Calculated properties

Formula	Symmetry	Theory	Partial DOS of La 5d states at E_F per eV and La atom	Partial DOS of La 4f states at E_F per eV and La atom	Partial DOS of Zn 3d states at E_F per eV and Zn atom
Zn₂MgLa₄	R3̄m	r²SCAN	1.35	0.11	0.019